{"compound": "Na2O", "space_group": "Fm-3m", "observed": "standard entropy = 75.1 J/(mol K) (298 K)", "method": "r2SCAN", "lattice vibrational entropy at 50 K [J/(mol K)]": 3.0, "lattice vibrational entropy at 100 K [J/(mol K)]": 16.2, "lattice vibrational entropy at 200 K [J/(mol K)]": 48.0, "lattice vibrational entropy at 298 K [J/(mol K)]": 72.9, "lattice vibrational entropy at 600 K [J/(mol K)]": 121.8, "lattice vibrational entropy at 1000 K [J/(mol K)]": 159.3}
{"compound": "orthorhombic rhodium orthovanadate (RhVO₄)", "space_group": "#63", "method": "r2SCAN", "lattice vibrational entropy at 50 K [J/(mol K)]": 4.2, "lattice vibrational entropy at 100 K [J/(mol K)]": 19.2, "lattice vibrational entropy at 200 K [J/(mol K)]": 58.8, "lattice vibrational entropy at 298 K [J/(mol K)]": 96.6, "lattice vibrational entropy at 600 K [J/(mol K)]": 181.8, "lattice vibrational entropy at 1000 K [J/(mol K)]": 253.2}
{"compound": "trigonal Br₆Na₂U", "space_group": "#164", "method": "r²SCAN+U", "lattice vibrational entropy at 50 K [J/(mol K)]": 96.3, "lattice vibrational entropy at 100 K [J/(mol K)]": 205.2, "lattice vibrational entropy at 200 K [J/(mol K)]": 343.8, "lattice vibrational entropy at 298 K [J/(mol K)]": 430.2, "lattice vibrational entropy at 600 K [J/(mol K)]": 585.0, "lattice vibrational entropy at 1000 K [J/(mol K)]": 699.3}
{"compound": "monoclinic Ba₅S₆Sr", "space_group": "#12", "method": "r²SCAN+rVV10", "lattice vibrational entropy at 50 K [J/(mol K)]": 60, "lattice vibrational entropy at 100 K [J/(mol K)]": 174, "lattice vibrational entropy at 200 K [J/(mol K)]": 347, "lattice vibrational entropy at 298 K [J/(mol K)]": 458, "lattice vibrational entropy at 600 K [J/(mol K)]": 664, "lattice vibrational entropy at 1000 K [J/(mol K)]": 815}
{"compound": "n = 2 Ruddlesden–Popper O₇Sr₃Ti₂", "method": "r2SCAN", "lattice vibrational entropy at 50 K [J/(mol K)]": 17, "lattice vibrational entropy at 100 K [J/(mol K)]": 70, "lattice vibrational entropy at 200 K [J/(mol K)]": 180, "lattice vibrational entropy at 298 K [J/(mol K)]": 269, "lattice vibrational entropy at 600 K [J/(mol K)]": 455, "lattice vibrational entropy at 1000 K [J/(mol K)]": 602}
{"compound": "cubic BaPtSi", "space_group": "#198", "method": "r2SCAN", "lattice vibrational entropy at 50 K [J/(mol K)]": 17.7, "lattice vibrational entropy at 100 K [J/(mol K)]": 45.9, "lattice vibrational entropy at 200 K [J/(mol K)]": 86.1, "lattice vibrational entropy at 298 K [J/(mol K)]": 113.1, "lattice vibrational entropy at 600 K [J/(mol K)]": 163.5, "lattice vibrational entropy at 1000 K [J/(mol K)]": 201.3}
{"compound": "trigonal tungsten sulfide selenide (WSeS)", "space_group": "#164", "method": "r²SCAN+rVV10", "lattice vibrational entropy at 50 K [J/(mol K)]": 6.0, "lattice vibrational entropy at 100 K [J/(mol K)]": 21.6, "lattice vibrational entropy at 200 K [J/(mol K)]": 54.0, "lattice vibrational entropy at 298 K [J/(mol K)]": 78.9, "lattice vibrational entropy at 600 K [J/(mol K)]": 128.1, "lattice vibrational entropy at 1000 K [J/(mol K)]": 165.3}
{"compound": "monoclinic ClO₃Re", "space_group": "#14", "method": "r²SCAN+rVV10", "lattice vibrational entropy at 50 K [J/(mol K)]": 26.0, "lattice vibrational entropy at 100 K [J/(mol K)]": 57.5, "lattice vibrational entropy at 200 K [J/(mol K)]": 106.0, "lattice vibrational entropy at 298 K [J/(mol K)]": 141.0, "lattice vibrational entropy at 600 K [J/(mol K)]": 214.0, "lattice vibrational entropy at 1000 K [J/(mol K)]": 273.5}